Simulation summary

With r2SCAN+rVV10, we obtain for Pm-3m ZrRu(100) on Pnma TiSi(210) a separation work of 3.95 J/m^2, a shortest interatomic distance across the interface of 2.27 Å and a work function difference (ZrRu minus TiSi) of -0.383 eV. With r2SCAN, we obtain for ReInBa₂O₆ (space group Fm3̄m, No. 225) a saturation magnetisation μ_0M_s of 0.17 T and a spin polarization at E_F of 100 %. Calculations on InCo₄Sc (space group P6₃mc, No. 186) with r2SCAN yield a magnetic moment of 1.1 μB/atom. With r2SCAN shifted to the HSE06 gap, we obtain for CuRbO (space group I4/mmm, No. 139) a refractive index for 589 nm light polarised normal to the c axis of 1.99 and a real part of the refractive index for E ∥ c at 589 nm of 1.84. Calculations on GaZr₃N (space group Cmcm, No. 63) with r2SCAN yield an abs. cross section per particle volume (small sphere in water, 400–700 nm) of 16 μm²/μm³ and an abs. cross section per particle volume (small sphere in water, 700–1350 nm) of 6.0 μm²/μm³. With r2SCAN, we obtain for GaAlRb₂S₄ (space group C2, No. 5) (superlattice with 1/1 periodicity) (remark: doubtful) a hole effective mass (harmonic mean over directions) of 2.438 m_0. With r2SCAN with HSE06 band edges, we obtain for a Zn-on-Ga substitution (ZnGa) in digallium trisulfide (space group Imm2, No. 44) (remark: further charges may be stable) a number of unpaired electrons in the 0 charge state of 1 and a number of unpaired electrons in the -1 charge state of 0.00. With r2SCAN+rVV10, we obtain for C₁₆H₁₀F₄O₂S₂ (space group C2/c, No. 15) an average C Bader charge of 0.23 e, an average H Bader charge of 0.09 e, an average O Bader charge of -1.18 e, an average S Bader charge of 0.30 e and an average F Bader charge of -0.68 e. With r2SCAN, we obtain for PdNa₂S₂ (space group Cmc2₁, No. 36) a shear modulus G of 17.7 GPa, a Young's modulus (Y) of 46.8 GPa, a Poisson's ratio of 0.32, a density ρ of 3.61 g/cm³, a bulk modulus of 41.5 GPa and a universal anisotropy index A^U of 1.7. Calculations on La3AlO6 (space group Cmc21) (at 300 K) with r2SCAN yield an upper cut-off frequency enclosing 50% of the integrated spectral thermal conductivity κ(ω) for 100 nm grains of 61 cm⁻¹ and an upper cut-off frequency enclosing 90% of the integrated spectral thermal conductivity κ(ω) for 100 nm grains of 321 cm⁻¹. Calculations on a film of LaZn₅(0001) on RuAl₂(001) with r2SCAN+rVV10 (remark: this method failed a lab check: work of separation) yield a separation work of 3.08 J/m^2. Calculations on Mn6O11F (space group Cm) with r2SCAN+U yield an average electron effective mass of 0.74 m_0. With r2SCAN shifted to the HSE06 gap, we obtain for Sr3(AsO4)2 (space group R-3m) a refractive index n (λ → ∞) of 1.76, an optical permittivity ε_opt of 3.10, a refractive index n (λ = 589 nm) of 1.78, a static electronic birefringence of 0.010, an optical birefringence at 589 nm of 0.010 and an Abbe value of 58. With HSE06, we obtain for calcium metagermanate perovskite (space group Pnma, No. 62) a calculated min. direct gap of 3.93 eV and a calculated E_g^SOC of 3.85 eV. With r2SCAN, we obtain for Sn₃GaRh₄Ca₂ (space group P4̄m2, No. 115) a worst-axis ρ_0λ of 25.9 ×10⁻¹⁶ Ω m². With r2SCAN, we obtain for NbYLa (space group P4/nmm, No. 129) an electric field gradient asymmetry η at the yttrium nucleus of 0.00, a principal component of the electric field gradient at the niobium site of 9.80 ×10²¹ V/m², an electric field gradient asymmetry η at the niobium nucleus of 0.00 and a Nb NQCC (absolute value) of 75.8 MHz. With r2SCAN, we obtain for TiYN (space group P6₃/mmc, No. 194) (remark: the magnetic order is undecided) a site magnetic moment (max.) of 0.38 Bohr magnetons, a saturation magnetisation μ_0M_s of 0.12 T, a magnitude of the spin polarization at the Fermi level of 8 % and an energy of the lowest non-ferromagnetic order relative to the ferromagnetic state of 0.0 meV per magnetic atom. With HSE06, we obtain for a Zn₃CdS₂Te₂(112̄0) slab (space group P3m1, No. 156) (t_film = 4.1 Å) a specific surface energy of 0.2 J/m^2. Calculations on CuNb2O6 (space group P-1) with r2SCAN shifted to the HSE06 gap yield a refractive index n (λ → ∞) of 2.10, an optical permittivity ε_opt of 4.40, a refractive index n (λ = 589 nm) of 2.15, a static electronic birefringence of 0.268, an optical birefringence at 589 nm of 0.295 and an Abbe value of 29. Calculations on BiPtIrBa₆ (space group P312, No. 149) with r2SCAN+rVV10 yield a calculated band gap of 0.0 eV. With r2SCAN+U, we obtain for Co(SO4)2 (space group P1) an average Co Bader charge of 1.88 e, an average S Bader charge of 4.10 e and an average O Bader charge of -1.26 e. Calculations on Pa₂Br₈Cl (space group C2/m, No. 12) with r2SCAN+rVV10 yield a mean Pa Bader volume of 19.3 Å³, a mean Br Bader volume of 37.6 Å³ and a mean Cl Bader volume of 29.7 Å³. With r2SCAN+rVV10, we obtain for Ba3Ag2Zn2P4 (space group P-3m1) an intensity reflection coefficient at 450 nm of 38 %, an intensity reflection coefficient at 550 nm of 42 %, an intensity reflection coefficient at 633 nm of 39 % and an intensity reflection coefficient at 650 nm of 38 %. Calculations on Nb₄C₃As (space group P6₃/mmc, No. 194) with r2SCAN yield an intraband plasma frequency of 3.55 eV, a root-mean-square Fermi velocity of 5.11 ×10⁵ m/s, an electrical resistivity times electron MFP of 20.9 ×10⁻¹⁶ Ω m², a minimum plasma energy ħω_p of 3.32 eV, a largest intraband plasma frequency of 3.66 eV and a product of bulk resistivity and mean free path (ρ_0λ) along the optimal axis of 19.7 ×10⁻¹⁶ Ω m². With r2SCAN, we obtain for NbTaSi₃C₅ (space group P3m1, No. 156) (uniaxially strained by -1% along [11̄00]) an a of 3.164 Å, a unit cell dimension c of 13.59 Å, a density ρ of 5.856 g/cm³, a mean distance to the closest neighbouring atom of 1.935 Å, a smallest first-neighbour distance of carbon of 1.885 Å and a first-shell C bond distance (max.) of 2.152 Å. With r2SCAN, we obtain for cubic sodium wolframate a 1D u_rms(Na) at 0 K of 0.063 Å, a 1D u_rms(W) at 0 K of 0.031 Å and a 1D u_rms(O) at 0 K of 0.061 Å. With r2SCAN, we obtain for Zn₃Rh₂Ba (space group P6/mmm, No. 191) a minimum Rh–Zn interatomic distance of 2.55 Å and a minimum Ba–Rh interatomic distance of 3.37 Å. Calculations on an InNaSi₂O₆ pyroxene(001) slab (t_film = 10.3 Å) with SevenNet-0+D3(BJ) (machine-learned potential) yield a specific surface energy of 1.4 J/m^2. Calculations on Ga₂Sr₃Ge₄ (space group C2/m, No. 12) with r2SCAN yield a principal component of the electric field gradient at the gallium site of 5.73 ×10²¹ V/m², an electric field gradient asymmetry η at the gallium nucleus of 0.89, a Ga NQCC (absolute value) of 23.7 MHz and a highest NQR transition frequency for Ga of 13.3 MHz. Calculations on SbO₅P (space group C2/c, No. 15) with r2SCAN yield a shear modulus G of 52 GPa and a Young's modulus (Y) of 133 GPa. Calculations on NpMnAc₂O₈ (space group P1̄, No. 2) with r2SCAN yield a valence-band separation E_v1 − E_v2 within the VBM spin channel of 0.06 eV. With r2SCAN+DMFT at 600 K with a fixed double counting, paramagnetic, we obtain for Al₈Co₂Pr (space group Pbam, No. 55) (remark: 4f levels left out; 4f moments left out) a gap in the paramagnetic DMFT spectral function of 0.0 eV, a DFT+DMFT mass enhancement factor of 1.10, a γ per formula unit (DMFT) of 11.1 mJ/(mol K²), a largest instantaneous local magnetic moment along one axis from DMFT of 1.28 Bohr magnetons and a DMFT long-time local moment along one axis in the paramagnetic state, maximum over sites of 0.05 Bohr magnetons.